Ti₃Si₂N₆ in R3̄m, #166 by r²SCAN → volume 10.1 Å³ per atom
CsYSnCl₆ in P312, #149, (0001)-plane biaxial strain: -0.75% by PBEsol → volume 36.6 Å³ per atom